First-principles data

We ran r²SCAN+rVV10 on Y₄Bi₃As [Cmmm, No. 65] and found that its energy above the ground-state hull is 36 meV atom⁻¹, its cohesive energy E_c is 4.79 eV atom⁻¹, its N(E_F) is 0.12 per eV per atom, its band-structure Sommerfeld coefficient γ_band is 2.24 mJ/(mol K²), its density ρ is 7.47 g/cc and its ΔE_f with SOC is -1.267 eV atom⁻¹.

When Na₃Y₂PaSe₆ [C2/m, No. 12] is calculated with r²SCAN+rVV10, the energy above the ground-state hull is 32 meV atom⁻¹, the cohesive energy E_c is 4.74 eV atom⁻¹, the N(E_F) is 0.41 per eV per atom, the band-structure Sommerfeld coefficient γ_band is 11.6 mJ/(mol K²), the density ρ is 5.19 g/cc and the ΔE_f with SOC is -1.803 eV atom⁻¹.

We ran r²SCAN on Y₄Ga₂Te [I-42d, No. 122] and found that its energy above the ground-state hull is 58 meV atom⁻¹, its cohesive energy E_c is 4.37 eV atom⁻¹, its N(E_F) is 0.18 per eV per atom, its band-structure Sommerfeld coefficient γ_band is 2.94 mJ/(mol K²), its density ρ is 5.61 g/cc and its ΔE_f with SOC is -0.876 eV atom⁻¹.

We ran r²SCAN+rVV10 on Pd₅SnSe₂ [I4/mmm, No. 139] and found that its energy above the ground-state hull is 31 meV atom⁻¹, its cohesive energy E_c is 4.31 eV atom⁻¹, its N(E_F) is 0.35 per eV per atom, its band-structure Sommerfeld coefficient γ_band is 6.56 mJ/(mol K²), its density ρ is 9.32 g/cc and its ΔE_f with SOC is -0.416 eV atom⁻¹.

We ran r²SCAN on MgHgZn₂S₄ [I-42m, No. 121] and found that its heat capacity at constant volume (50 K) is 54.4 J/(mol K), its heat capacity at constant volume (100 K) is 105.6 J/(mol K), its heat capacity at constant volume (200 K) is 162.4 J/(mol K), its heat capacity at constant volume (298 K) is 180.8 J/(mol K), its heat capacity at constant volume (600 K) is 194.4 J/(mol K) and its heat capacity at constant volume (1000 K) is 197.6 J/(mol K).

We ran r²SCAN on LiTaTeO6 [R3] and found that its S_vib at 50 K is 6.3 J/(mol K), its S_vib at 100 K is 29.7 J/(mol K), its S_vib at 200 K is 92.7 J/(mol K), its S_vib at 298 K is 150.3 J/(mol K), its S_vib at 600 K is 280.8 J/(mol K) and its S_vib at 1000 K is 388.8 J/(mol K).

We ran r²SCAN+U on Ba₂CoIr₃O₁₂ [C2/m, No. 12] and found that its energy above the ground-state hull is 70 meV atom⁻¹, its N(E_F) is 0.45 per eV per atom, its band-structure Sommerfeld coefficient γ_band is 18.9 mJ/(mol K²), its density ρ is 7.60 g/cc and its ΔE_f with SOC is -1.466 eV atom⁻¹.

We ran GGA-PBEsol on CaAl₂Te₄ [I422, No. 97] and found that its molar heat capacity at constant pressure and 300 K is 167.86 J/(mol K), its third-law entropy at 298.15 K is 282.31 J/(mol K) and its isotropically averaged refractive index n(λ → ∞) is 2.999.

We ran r²SCAN on BaAuInGa₂ [Imm2, No. 44] and found that its energy above the ground-state hull is 24 meV atom⁻¹, its cohesive energy E_c is 3.29 eV atom⁻¹, its N(E_F) is 0.39 per eV per atom, its band-structure Sommerfeld coefficient γ_band is 4.65 mJ/(mol K²), its density ρ is 8.04 g/cc and its ΔE_f with SOC is -0.594 eV atom⁻¹.

We ran r²SCAN+rVV10 on BaLa₂Se₄ [I-42d, No. 122] and found that its S_vib at 50 K is 39.2 J/(mol K), its S_vib at 100 K is 115.5 J/(mol K), its S_vib at 200 K is 221.9 J/(mol K), its S_vib at 298 K is 288.4 J/(mol K), its S_vib at 600 K is 408.8 J/(mol K) and its S_vib at 1000 K is 497.7 J/(mol K).

We ran r²SCAN+U on SrNi₂O₄ [P2₁/m, No. 11] and found that its S_vib at 50 K is 7.0 J/(mol K), its S_vib at 100 K is 28.7 J/(mol K), its S_vib at 200 K is 81.2 J/(mol K), its S_vib at 298 K is 128.8 J/(mol K), its S_vib at 600 K is 234.5 J/(mol K) and its S_vib at 1000 K is 319.2 J/(mol K).

We ran r²SCAN on cubic Laves phase PrOs₂ (remark: 4f levels left out) and found that its energy above the ground-state hull is 41 meV atom⁻¹, its N(E_F) is 1.14 per eV per atom, its band-structure Sommerfeld coefficient γ_band is 8.10 mJ/(mol K²), its density ρ is 15.18 g/cc and its ΔE_f with SOC is -0.087 eV atom⁻¹.

When Sc2SiS [R-3m] is calculated with GGA-PBEsol, the lowest optical-branch frequency at the BZ center (negative for an imaginary mode) is 194.0 1/cm, the linear CTE α_avg (300 K) is 10.32 ppm/K, the Grüneisen constant γ at room temperature is 1.374, the molar heat capacity at constant pressure and 300 K is 90.84 J/(mol K) and the third-law entropy at 298.15 K is 99.24 J/(mol K).

We ran PET-MAD, harmonic, on a structure that the potential relaxed and DFT didn't on Zn₃BN₃ [P6₃/m, No. 176] and found that its upper edge divided by lower edge of the lowest-frequency gap in the phonon spectrum computed with a machine-learning force field (1 without a gap) is 1.47, its zero-point energy from a machine-learned potential is 83.7 meV atom⁻¹ and its vibrational entropy at 298 K by a learned potential is 131.6 J/(mol K).

When Cs2S2O6 [P63mc] is calculated with r²SCAN, the S_vib at 50 K is 60 J/(mol K), the S_vib at 100 K is 127 J/(mol K), the S_vib at 200 K is 219 J/(mol K), the S_vib at 298 K is 285 J/(mol K), the S_vib at 600 K is 424 J/(mol K) and the S_vib at 1000 K is 541 J/(mol K).

When Ru4NiPt3P4 [P-43m] is calculated with PBEsol+DMFT, the electronic specific-heat coefficient γ is 11.63 mJ/(mol K²).

When Cs2CrBr2Cl4 [Fmmm] is calculated with r²SCAN+U+rVV10, the energy above the ground-state hull is 101 meV atom⁻¹, the N(E_F) is 0.65 per eV per atom, the band-structure Sommerfeld coefficient γ_band is 13.86 mJ/(mol K²) and the density ρ is 3.89 g/cc.

We ran r²SCAN on Li₅Ni₃N₃ [P-62m, No. 189] and found that its energy above the ground-state hull is 0.0 meV atom⁻¹, its cohesive energy E_c is 3.70 eV atom⁻¹, its N(E_F) is 0.30 per eV per atom, its band-structure Sommerfeld coefficient γ_band is 7.8 mJ/(mol K²) and its density ρ is 3.36 g/cc.

We ran r²SCAN+rVV10 on amorphous Al77La18Si5 oxide (remark: a learned potential made the glass) and found that its vibrational entropy (300 K) is 1.88 k_B per atom and its E_ZPE is 85.0 meV atom⁻¹.

When Co6PtGe4 [P3m1] is calculated with PBEsol+DMFT, the electronic specific-heat coefficient γ is 61.19 mJ/(mol K²).

We ran GGA-PBEsol on ordered Mg₀.₇₅Cd₀.₂₅Se [P-43m, No. 215] and found that its linear CTE α_avg (300 K) is 4.376 ppm/K, its Grüneisen constant γ at room temperature is 0.444, its molar heat capacity at constant pressure and 300 K is 46.60 J/(mol K) and its third-law entropy at 298.15 K is 71.26 J/(mol K).

We ran r²SCAN+rVV10 on amorphous Ti42Ta40Si11Ba7 oxide (remark: a learned potential made the glass) and found that its vibrational entropy (300 K) is 2.26 k_B per atom and its E_ZPE is 75.4 meV atom⁻¹.

When Au₂CoSn [F-43m, No. 216] is calculated with PBEsol+DMFT, the electronic specific-heat coefficient γ is 123.40 mJ/(mol K²).

We ran r²SCAN on BaCo₂P₄ [I4/mmm, No. 139] and found that its energy above the ground-state hull is 69 meV atom⁻¹, its cohesive energy E_c is 4.26 eV atom⁻¹, its N(E_F) is 0.47 per eV per atom, its band-structure Sommerfeld coefficient γ_band is 7.70 mJ/(mol K²) and its density ρ is 5.22 g/cc.